Computed values

- Ti6N in P-31m, +1.5% biaxial strain in the (0001) plane: GGA-PBEsol lowest optical-branch frequency at the BZ center (negative for an imaginary mode) 160.1 1/cm
- Ti2O2F3 in Cc: r2SCAN+U and HSE06 highest infrared-active longitudinal optical mode frequency 831 1/cm